Simulation summary

Crystal  Space group  System  Method  Remark  Result
monoclinic germanium monoarsenide  -  -  r2SCAN+rVV10  -  B/G 1.37; longitudinal wave velocity 3.60 km/s; transverse speed of sound 2.19 km/s; average sound speed v_avg 2.42 km/s; Debye temperature 251 K; κL,min 0.54 W m⁻¹ K⁻¹
Al₁₁Fe₄  P1̄, No. 2  -  r²SCAN  -  Drude plasma energy ħΩ_p 2.41 eV; √⟨v_F²⟩ 4.11 ×10⁵ m/s; electrical resistivity times electron MFP 39.9 ×10⁻¹⁶ Ω m²; smallest principal plasma frequency 2.00 eV; maximum plasma frequency 2.79 eV; ρλ product along the best axis 31.6 ×10⁻¹⁶ Ω m²
InN₄Sc₃  Pmmm, No. 47  biaxial ε∥ = -2.4%, (010) plane  SCAN+rVV10  -  average volume per atom 11.3 A^3/atom
AsLaS₃  Pna2₁, No. 33  -  r2SCAN shifted to the HSE06 gap  -  computed offset of the absorption onset above the band gap 0.10 eV; photon energy hν at the 10 per micron onset of direct absorption 2.55 eV; α_direct at λ = 589 nm 2.9 per μm; ideal solar cell efficiency for a 0.5 μm thick absorber with direct absorption only 23.2 %
F₁₁NaVZr₂  C2/m, No. 12  -  r2SCAN+U  -  formation energy from the elements -3.74 eV per atom
NaN₃ (112̄0) covered by FeAl₆ (001)  -  -  r2SCAN+rVV10  this method failed a lab check: work of separation  work of separation 0.60 J/m²
AsScTe₃  R3m, No. 160  -  HSE06+D3  -  formation energy from the elements -0.71 eV per atom
Ag3In2(PO4)3  C2/c  (010) surface, ending in half a plane of Ag4O4 over 2 O, from the bulk band edges  r²SCAN  -  CBM depth below vacuum 4.91 eV
Ni₃S₂ (101̄1) covered by Ni (100)  -  -  r2SCAN+rVV10  -  work of separation 2.86 J/m²; shortest nearest-neighbour distance across the interface 2.16 Å; work function difference (film minus the substrate) 0.26 eV
BBaFO₃Zn  P6̄, No. 174  substitutional Li on the Zn site (LiZn)  r2SCAN with HSE06 band edges  further charges may be stable  ZPL position for electron capture by a center of charge 0 3.87 eV; E_rel (e⁻ capture at q = 0) 1.38 eV; mean phonon energy of the q → q − 1 electron-capture transition with q = 0 81 meV; lower-bound estimate of the Huang–Rhys parameter S for electron trapping in charge state 0 17.0; classical NMP barrier (e⁻ capture, initial charge state 0) 1.12 eV; PL band maximum ħω_max for radiative capture of a CBM electron in charge state 0 2.48 eV
Mg2CdZn2Se5  I-4m2  -  r²SCAN  -  net magnetic moment μ 0.00 μ_B/atom
amorphous Hf₀.₆₅Zr₀.₃₅O₂  -  -  r2SCAN+rVV10  a learned potential made the glass  density ρ 7.969 g/cm^3; Young's modulus (Y) 140.529 GPa; mean cation coordination number 6.315; mean nearest-neighbour bond distance 2.110 Å; energy of formation ΔEf -3.691 eV per atom
Fe₂PdZr₃  P4/mmm, No. 123  -  r²SCAN  -  ρλ along the worst axis 60.7 ×10⁻¹⁶ Ω m²
La2Zn5Ge  Cmcm  -  r²SCAN  -  unscreened Drude plasma frequency ħω_p 2.83 eV; smallest eigenvalue of the unscreened plasma frequency tensor 2.19 eV; energy of the lowest plasmon mode 13.27 eV; αs (opaque sample) 43 %; visible transmittance T_vis at a film thickness of 10 nm 21 %; width of the hyperbolic region 0.00 eV
RbSiSe3  P-1  -  r2SCAN+rVV10  -  hole effective mass at 21 degrees from the direction perpendicular to the bc plane 0.87 m_0; hole mass along an axis tilted 22° from [101̄] 2.5 m_0; hole mass along an axis tilted 11° from [11̄1] 4.0 m_0
C2/m As2Te3(201) on Fddd Sc2Te3(001)  -  -  r2SCAN+rVV10  -  work of separation 0.31 J/m²; shortest nearest-neighbour distance across the interface 3.11 Å; interface dipole (ID) -0.50 eV
TiRhSi  P63/mmc  -  PET-OMAD-S (machine-learned potential)  -  lowest optical phonon frequency at Γ (imaginary shown as negative) 77.24 cm^-1
B₂CaHfO₆  R3̄, No. 148  T = 600 K  r²SCAN  -  κL 3.4 W m⁻¹ K⁻¹; phonon thermal conductivity of the isotopically pure crystal 3.5 W m⁻¹ K⁻¹; lattice thermal conductivity at a grain size of 100 nm 2.7 W m⁻¹ K⁻¹; lattice contribution to the thermal diffusivity 1.1 mm²/s; ρc_v 3.13 MJ/(m³ K); Cv-weighted anharmonic phonon linewidth as % of frequency 3.4
8H hexagonal perovskite Ba₂CrO₆Ta  -  -  r²SCAN  -  average volume per atom 13.4 A^3/atom
AsCrSe₃  Pnma, No. 62  -  r2SCAN+rVV10  without LO-TO splitting  highest Γ-point phonon frequency 288 cm^-1
Pd4SnTe  Cmcm  -  r²SCAN  -  Pd 4d contribution to N(EF) in states per eV per Pd atom 0.22; Sn 5s contribution to N(EF) in states per eV per Sn atom 0.054; Sn 5p contribution to N(EF) in states per eV per Sn atom 0.31; Te 5s contribution to N(EF) in states per eV per Te atom 0.071; Te 5p contribution to N(EF) in states per eV per Te atom 0.37
Al₄O₁₅Sc₂Sr₆  C2, No. 5  -  r²SCAN  signs depend on the cell's orientation  electro-optic coefficient r22 1.91 pm/V; electro-optic coefficient r12 0.53 pm/V; electro-optic coefficient r41 0.49 pm/V; electro-optic coefficient r61 -0.49 pm/V; electro-optic coefficient r52 0.26 pm/V; electro-optic coefficient r63 -0.16 pm/V
SbScSe₃  P2₁/m, No. 11  -  HSE06+D3  -  computed Eg^dir 1.512 eV; harmonic average of the effective mass of holes over crystal directions 0.639 m_0
LiO₅S₂Ti₂Y₂  Immm, No. 71  -  r²SCAN  may be too low, without LO-TO splitting  maximum phonon wavenumber 659 cm^-1